Simulation summary

When Ba1 H9 Mg2 Rb3 (No. 164) is calculated with r2SCAN shifted to the HSE06 gap, the refractive index at long wavelengths is 1.77, the electronic permittivity is 3.14, the refractive index at 589 nm is 1.83, the birefringence at long wavelengths is 0.018, the birefringence at 589 nm is 0.017 and the Abbe number is 19. When K1 Mg6 O24 P7 (No. 11) is calculated with r2SCAN shifted to the HSE06 gap, the refractive index at long wavelengths is 1.60, the electronic permittivity is 2.56, the refractive index at 589 nm is 1.61, the birefringence at long wavelengths is 0.009, the birefringence at 589 nm is 0.010 and the Abbe number is 89. When Ba3B2N4 (Immm) is calculated with r2SCAN shifted to the HSE06 gap, the refractive index at long wavelengths is 2.05, the electronic permittivity is 4.20, the refractive index at 589 nm is 2.13, the birefringence at long wavelengths is 0.215, the birefringence at 589 nm is 0.264 and the onset of direct absorption at 1 per μm is 2.96 eV. We ran r2SCAN shifted to the HSE06 gap on Ba1 Cl2 Eu1 H2 O2 (No. 156) and found that its refractive index at long wavelengths is 1.68, its electronic permittivity is 2.82, its refractive index at 589 nm is 1.72, its birefringence at long wavelengths is 0.007, its birefringence at 589 nm is 0.010 and its onset of direct absorption at 1 per μm is 3.15 eV. We ran r2SCAN shifted to the HSE06 gap on KAgNpS3 (Cmcm) and found that its refractive index at long wavelengths is 2.40, its electronic permittivity is 5.74, its refractive index at 589 nm is 2.82, its birefringence at long wavelengths is 0.322, its birefringence at 589 nm is 0.742 and its onset of direct absorption at 1 per μm is 2.06 eV. When C40H32N2O2 (No. 5) is calculated with r2SCAN+rVV10 shifted to the HSE06 gap, the refractive index at long wavelengths is 1.88, the electronic permittivity is 3.52, the refractive index at 589 nm is 1.96, the birefringence at long wavelengths is 0.219, the birefringence at 589 nm is 0.257 and the Abbe number is 13. We ran r2SCAN+rVV10 shifted to the HSE06 gap on Ca1 Ge1 S2 (No. 11) and found that its refractive index at long wavelengths is 3.03, its electronic permittivity is 9.19, its refractive index at 589 nm is 3.30, its birefringence at long wavelengths is 0.424, its birefringence at 589 nm is 0.752 and its onset of direct absorption at 1 per μm is 1.50 eV. We ran r2SCAN+rVV10 shifted to the HSE06 gap on Tl3Tb2DyTe6 (C2/m) and found that its refractive index at long wavelengths is 3.01, its electronic permittivity is 9.09, its refractive index at 589 nm is 3.53, its birefringence at long wavelengths is 0.066, its birefringence at 589 nm is 0.065 and its onset of direct absorption at 1 per μm is 2.31 eV. When rock-salt cadmium sulphide (No. 225) is calculated with r2SCAN shifted to the HSE06 gap, the refractive index at long wavelengths is 2.72, the electronic permittivity is 7.40, the refractive index at 589 nm is 2.93, the onset of direct absorption at 1 per μm is 2.80 eV, the calculated onset above band gap is 1.57 eV and the onset of direct absorption at 10 per μm is 3.38 eV. In the lab, CdS (P63mc) shows a refractive index of 2.34 (at 1064 nm). In the lab, CdS (wurtzite, P63mc) shows an electronic permittivity of 5.32 (298 K). We ran r2SCAN shifted to the HSE06 gap on Cs1 K1 Np2 O7 (No. 123) and found that its refractive index at long wavelengths is 2.10, its electronic permittivity is 4.40, its refractive index at 589 nm is 2.19, its birefringence at long wavelengths is 0.029, its birefringence at 589 nm is 0.063 and its Abbe number is 16. When Ga1 Li1 O1 S1 (No. 26) is calculated with r2SCAN shifted to the HSE06 gap, the refractive index at long wavelengths is 1.97, the electronic permittivity is 3.89, the refractive index at 589 nm is 2.02, the birefringence at long wavelengths is 0.126, the birefringence at 589 nm is 0.145 and the Abbe number is 28. When Tl2CaPaTe4 (P2/m) is calculated with r2SCAN+rVV10 shifted to the HSE06 gap, the refractive index at long wavelengths is 3.10, the electronic permittivity is 9.59, the refractive index at 589 nm is 2.97, the birefringence at long wavelengths is 0.789, the birefringence at 589 nm is 0.741 and the onset of direct absorption at 1 per μm is 1.14 eV. When Rb2CeS2Cl2 (I4/mmm) is calculated with r2SCAN+rVV10 shifted to the HSE06 gap, the refractive index at long wavelengths is 2.11, the electronic permittivity is 4.43, the refractive index at 589 nm is 2.10, the birefringence at long wavelengths is 0.450, the birefringence at 589 nm is 0.344 and the onset of direct absorption at 1 per μm is 1.57 eV. When Cs3 Nd1 Se6 Tm2 (No. 12) is calculated with r2SCAN+rVV10 shifted to the HSE06 gap, the refractive index at long wavelengths is 2.28, the electronic permittivity is 5.22, the refractive index at 589 nm is 2.43, the birefringence at long wavelengths is 0.073, the birefringence at 589 nm is 0.103 and the Abbe number is 11. We ran r2SCAN shifted to the HSE06 gap on AgScS2 (R3m) and found that its refractive index at long wavelengths is 2.62, its electronic permittivity is 6.87, its refractive index at 589 nm is 2.86, its birefringence at long wavelengths is 0.112, its birefringence at 589 nm is 0.127 and its onset of direct absorption at 1 per μm is 3.16 eV. When RbCuInBr6 (P1) is calculated with r2SCAN+rVV10 shifted to the HSE06 gap, the refractive index at long wavelengths is 1.94, the electronic permittivity is 3.75, the refractive index at 589 nm is 2.33, the birefringence at long wavelengths is 0.172, the birefringence at 589 nm is 0.587 and the onset of direct absorption at 1 per μm is 2.15 eV. When As6 Ca3 U1 Y2 (No. 12) is calculated with r2SCAN shifted to the HSE06 gap + spin-orbit coupling, the refractive index at long wavelengths is 3.45, the electronic permittivity is 11.9, the refractive index at 589 nm is 3.98, the birefringence at long wavelengths is 0.235, the birefringence at 589 nm is 0.220 and the onset of direct absorption at 1 per μm is 1.24 eV. We ran r2SCAN+rVV10 shifted to the HSE06 gap on Cl6 Cs2 Rb1 Tl3 (No. 12) and found that its refractive index at long wavelengths is 1.80, its electronic permittivity is 3.23, its refractive index at 589 nm is 1.84, its birefringence at long wavelengths is 0.013, its birefringence at 589 nm is 0.014 and its Abbe number is 27. When Fe1 La3 Ni1 S7 (No. 173) is calculated with r2SCAN shifted to the HSE06 gap, the refractive index at long wavelengths is 2.62, the electronic permittivity is 6.84, the refractive index at 589 nm is 2.87, the birefringence at long wavelengths is 0.012, the birefringence at 589 nm is 0.036 and the onset of direct absorption at 1 per μm is 2.48 eV. When Er1 Na4 Pm3 S8 (No. 166) is calculated with r2SCAN shifted to the HSE06 gap, the refractive index at long wavelengths is 2.23, the electronic permittivity is 4.99, the refractive index at 589 nm is 2.35, the birefringence at long wavelengths is 0.123, the birefringence at 589 nm is 0.153 and the Abbe number is 14. We ran r2SCAN shifted to the HSE06 gap on K1 O8 S2 Sb1 (No. 14) and found that its refractive index at long wavelengths is 1.69, its electronic permittivity is 2.86, its refractive index at 589 nm is 1.71, its birefringence at long wavelengths is 0.063, its birefringence at 589 nm is 0.068 and its Abbe number is 49. When C11H17Br2InN4OS (No. 2) is calculated with r2SCAN+rVV10 shifted to the HSE06 gap, the refractive index at long wavelengths is 1.90, the electronic permittivity is 3.63, the refractive index at 589 nm is 2.07, the birefringence at long wavelengths is 0.523, the birefringence at 589 nm is 0.858 and the onset of direct absorption at 1 per μm is 2.77 eV. We ran r2SCAN+U shifted to the HSE06 gap on Ca1 La1 Mo2 O6 (No. 6) and found that its refractive index at long wavelengths is 2.39, its electronic permittivity is 5.73, its birefringence at long wavelengths is 0.342, its birefringence at 589 nm is 1.341, its onset of direct absorption at 1 per μm is 1.45 eV and its calculated onset above band gap is 0.13 eV. When CsAgTe2 (C2/m) is calculated with r2SCAN+rVV10 shifted to the HSE06 gap, the refractive index at long wavelengths is 2.86, the electronic permittivity is 8.16, the refractive index at 589 nm is 2.91, the birefringence at long wavelengths is 1.020, the birefringence at 589 nm is 1.219 and the onset of direct absorption at 1 per μm is 1.00 eV. We ran r2SCAN shifted to the HSE06 gap on Ag4AlF7 (C2/m) and found that its refractive index at long wavelengths is 1.68, its electronic permittivity is 2.83, its refractive index at 589 nm is 1.72, its birefringence at long wavelengths is 0.057, its birefringence at 589 nm is 0.063 and its onset of direct absorption at 1 per μm is 3.05 eV. When C6H15N3O7 (No. 15) is calculated with r2SCAN+rVV10 shifted to the HSE06 gap, the refractive index at long wavelengths is 1.58, the electronic permittivity is 2.51, the refractive index at 589 nm is 1.60, the birefringence at long wavelengths is 0.154, the birefringence at 589 nm is 0.164 and the Abbe number is 61. When Ba3 Li1 O6 Ru1 (No. 167) is calculated with r2SCAN shifted to the HSE06 gap, the refractive index at long wavelengths is 2.15, the electronic permittivity is 4.61, the refractive index at 589 nm is 2.26, the birefringence at long wavelengths is 0.043, the birefringence at 589 nm is 0.074 and the Abbe number is 10. When pyrochlore dysprosium ruthenate is calculated with r2SCAN shifted to the HSE06 gap (remark: 4f levels left out), the refractive index at long wavelengths is 2.57, the electronic permittivity is 6.63, the refractive index at 589 nm is 2.90, the onset of direct absorption at 1 per μm is 1.86 eV, the calculated onset above band gap is 0.29 eV and the onset of direct absorption at 10 per μm is 2.04 eV.